Calculated properties

We ran r²SCAN on Ba3Ru2O9 [R-3c] and found that its cell volume (hexagonal axes) is 1206 Å³ and its number of atoms in the cell is 84.
When CaSnS2 [Cmcm] is calculated with r2SCAN+rVV10, the conventional cell volume (16 atoms) is 374.6 Å³.
When Co4K3F13 [I4/mmm, no. 139] is calculated with r²SCAN, the unit-cell volume (Z = 2) is 506.0 Å³ and the volume per atom is 12.65 Å³.
We ran r²SCAN on K2S2O6 [P321, no. 150] and found that its conventional cell volume (Z = 3) is 521.1 Å³.
When ordered Cd0.25Mg0.75Se [Amm2, no. 38] is calculated with PBEsol, the unit cell volume is 446.2 Å³ and the number of atoms in the cell is 16.
When Hg6STe5 [P-4m2, no. 115] is calculated with Stillinger-Weber (force field), the volume of the conventional unit cell (12 atoms) is 385.3 Å³ and the volume per atom is 32.10 Å³.
We ran r2SCAN+rVV10 on Ge3AsP2 [C2/m, no. 12] and found that its volume of the unit cell is 532.1 Å³, its number of formula units Z is 4 and its volume per atom is 22.17 Å³.
When Al4MoTi [Amm2, no. 38] is calculated with PET-OMat-S (machine-learned potential), the volume of the unit cell (12 atoms) is 186.4 Å³ and the volume per atom is 15.53 Å³.
We ran PBEsol on MgAlFe2Ni4C2 [I4/mmm] and found that its cell volume (Z = 2) is 207.8 Å³.
When P2Se5 [Fdd2, no. 43] is calculated with MACE-MPA-0 (machine-learned potential), the cell volume V (56 atoms) is 1930 Å³.
When Mn2PtB2 [Cmmm] is calculated with mBEEF, the cell volume is 103.2 Å³ and the number of formula units Z is 2.
When C26H24N2NiO2S4 [P-1, no. 2] is calculated with r2SCAN+rVV10, the unit cell volume is 596.5 Å³ and the number of formula units Z is 1.
When AlMn2 [I4/mcm, no. 140] is calculated with PBEsol (remark: not the ground state; doubtful), the cell volume V is 145.0 Å³ and the number of atoms in the cell is 12.
When GaInS3 [Cmc21, no. 36] is calculated with r2SCAN+rVV10, the unit cell volume is 445.8 Å³ and the number of formula units Z is 4.
We ran r2SCAN+rVV10 on PbCa3Sr2S6 [C2/m, no. 12] and found that its conventional cell volume (24 atoms) is 596.9 Å³.
When CrTi8B18 [P6/mmm, no. 191] is calculated with r²SCAN, the conventional cell volume is 227.3 Å³ and the number of formula units Z is 1.